Calculated properties

| formula | space group | case | functional | conduction band minimum below the vacuum level [eV] |
|---|---|---|---|---|
| monoclinic CrTe3 (100) | No. 14 | terminated by Te over 2 Te, from the bulk band edges | r2SCAN+rVV10 | 4.75 |
| tetragonal BaZnAsF (101) | No. 129 | terminated by Ba over ZnF, from the bulk band edges | r2SCAN meta-GGA | 1.85 |